First-principles data

Within r2SCAN meta-GGA, the 197Au Mössbauer spectrum of Ag2AuGe [F-43m, no. 216] is found to have an Au quadrupole splitting of 0.00 mm/s.